Simulation summary

## BaMo2O5(SeO3)2 in Cmc21
r2SCAN meta-GGA results
remark: signs depend on the cell's orientation
clamped-ion electro-optic coefficient r33: 3.29 pm/V
clamped-ion electro-optic coefficient r51: 0.17 pm/V
clamped-ion electro-optic coefficient r23: -0.28 pm/V
clamped-ion electro-optic coefficient r42: -0.27 pm/V
clamped-ion electro-optic coefficient r13: 0.15 pm/V

## monoclinic Co5MgNi4Y2 in Cm, #8
r2SCAN meta-GGA results
E_form: -0.17 eV/atom

## rhombohedral CaCr2HfO6 in R3, #146
PBEsol+DMFT results
largest local d moment surviving at long times in the paramagnet: 2.910 μB
largest unscreened (instantaneous) d-shell local moment: 3.051 μB

## a-Al–O (40 at.% Al and 60 at.% O), In replacing Al
HSE06 hybrid DFT results
remark: this method failed its lab check; a learned potential made the glass
standard deviation of the (0/-1) charge transition level above the VBM across sites: 0.26 eV
standard deviation of the (-1/-2) charge transition level above the VBM across sites: 0.51 eV
standard deviation of the (0/-2) charge transition level above the VBM across sites: 0.32 eV

## CuAlO2 (01-12) (R-3m) with a PtGe (001) (Pnma) overlayer
r2SCAN+rVV10 with HSE06 band edges results
remark: this method failed a lab check: a barrier's change between two metals on one substrate
electron barrier height: 1.81 eV
hole barrier height: 1.69 eV

## tetragonal Mo11Ta5 in P4/mmm, #123
r2SCAN meta-GGA results
mass per unit volume: 12.50 g cm⁻³
ΔE vs. competing phases: 1 meV atom⁻¹
cohesive energy of the solid: 6.53 eV/atom
total DOS at the Fermi energy: 0.42 per eV per atom

## rhombohedral BaSb2Sn2 in R-3m, #166
r2SCAN+rVV10 results
volume per atom: 34.0 Å3/atom

## CaYIn4O8 in R3m
r2SCAN meta-GGA results
O 2p orbital occupancy per atom: 5.0
mean energy of the filled oxygen 2p states measured from the Fermi level: -5.02 eV

## tetragonal Cu2O4Zn in I41/a, #88
r2SCAN meta-GGA results
basal-plane hole effective mass: 3.0 m₀
c-axis hole effective mass: 2.6 m₀

## trigonal ordered Cd0.2Zn0.8Te in P3m1, #156
r2SCAN+rVV10 and r2SCAN results
max. thickness-shear k²: 0.2 %
max. e31,f (clamped film): 0.08 C/m2
highest figure of merit for piezoelectric energy harvesting: 0.07 GPa

## orthorhombic IrMo2Nb3 in Cmmm, #65
r2SCAN meta-GGA results
electric field gradient Vzz at Mo: -3.95 ×10²¹ V/m²
EFG asymmetry parameter η at the Mo site: 0.04
magnitude of the Mo quadrupole coupling constant: 2.10 MHz
highest zero-field quadrupole resonance frequency of the Mo nuclei: 0.630 MHz

## tetragonal GeLa2Ni4P3 in P-4m2, #115
r2SCAN meta-GGA results
electric field gradient Vzz at La: -3.73 ×10²¹ V/m²
EFG asymmetry parameter η at the La site: 0.87
magnitude of the La quadrupole coupling constant: 18.6 MHz
highest zero-field quadrupole resonance frequency of the La nuclei: 3.66 MHz
electric field gradient Vzz at Ge: -14.7 ×10²¹ V/m²
EFG asymmetry parameter η at the Ge site: 0.00

## V6IrSi in Pm-3, (210) surface
r2SCAN meta-GGA results
specific surface energy: 2.82 J/m²

## fersmite (CaNb2O6)
r2SCAN meta-GGA results
percentage lattice strain Δa/a at 1% volume dilatation: 0.20
relative change in lattice constant b (%) for a volume expansion of 1%: 0.65
per cent change in c-axis length for a unit-cell volume change of 1 per cent: 0.16

## orthorhombic CoNbSi (012) surface in Pnma, #62, spin-unpolarized
r2SCAN meta-GGA results
work function φ: 4.26 eV

## ML PdS2 contacted by Au (100)
r2SCAN+rVV10 with HSE06 band edges results
remark: this method failed a lab check: a barrier's change between two contacts, against spectra
electron barrier height: 0.585 eV
hole barrier height: 1.652 eV

## beta-C2NiO4, T = 600 K
r2SCAN+U results
κ-weighted median phonon group velocity for transport along the most conductive direction: 3.3 km s⁻¹
τ_median of heat carriers along the axis of largest κ: 1.8 ps

## tetragonal K4PoSe in P4/mmm, #123
r2SCAN shifted to the HSE06 gap + spin-orbit coupling results
calculated absorption onset energy minus bandgap: 0.22 eV
direct absorption onset at α = 10 μm⁻¹: 3.09 eV
α_direct at λ = 589 nm: 1.0 per μm
ideal solar cell efficiency for a 0.5 μm thick absorber with direct absorption only: 19.9 %

## triclinic In4S2SeTe3 in P1, #1, -2% biaxial strain parallel to (010)
r2SCAN meta-GGA results
lowest optical-branch frequency at the BZ center (negative for an imaginary mode): 34.14 cm^-1

## monoclinic Ga2GeN4Zn in Pc, #7
r2SCAN meta-GGA results
volume per atom: 11.3 Å3/atom

## PbZrO3 in R-3c, electrons
HSE06 + spin-orbit coupling results
maximum power factor divided by relaxation time at 300 K: 11 ×10¹⁰ W/(m K² s)
maximum power factor divided by relaxation time at 600 K: 32 ×10¹⁰ W/(m K² s)
maximum power factor divided by relaxation time at 900 K: 55 ×10¹⁰ W/(m K² s)

## monoclinic F7LaSn in P21/c, #14
r2SCAN meta-GGA results
mass per unit volume: 4.39 g cm⁻³
ΔE vs. competing phases: -57 meV atom⁻¹
cohesive energy of the solid: 5.00 eV/atom

## tetragonal As4Cd2SiSn in I-4, #82, Al replacing Si
r2SCAN+rVV10 with HSE06 band edges results
acceptor ionization energy (1−/0): 0.02 eV
Ec − ε(1−/0): 0.90 eV

## TmMgSn in I4/mmm
r2SCAN + spin-orbit coupling results
remark: The undoped crystal's own electrons and holes change the coefficient by 10 μV/K or more up to 10²⁰ per cm³ at 300 K, up to 10²¹ at 600 K and up to 10²¹ at 900 K, and the second set's often at heavier doping and lower temperature too. Those values hang on the overlap, and on giving electrons and holes the same relaxation time. r2SCAN can close a real gap. In the DFT code and without spin-orbit coupling, HSE06 gives these bands no gap
intrinsic carrier concentration at 300 K: 2.2e+21 cm⁻³
intrinsic carrier concentration at 600 K: 2.2e+21 cm⁻³
intrinsic carrier concentration at 900 K: 2.3e+21 cm⁻³